Calculated properties

Compound	Space group	Method	Result
BaLaF5	P21/c	r2SCAN	enthalpy of formation -4.36 eV per atom
PbBi4Te7	P-3m1	r²SCAN+rVV10 and r²SCAN	frequency of the most intense Raman mode 109 cm-1; integrated intensity of the strongest Raman line as a percentage of the total 49; scattering efficiency of the strongest Raman line 460000 ×10⁻⁹ per cm per sr; combined scattering efficiency of all Raman-active modes 930000 ×10⁻⁹ per cm per sr; mean ε_∞ 24.23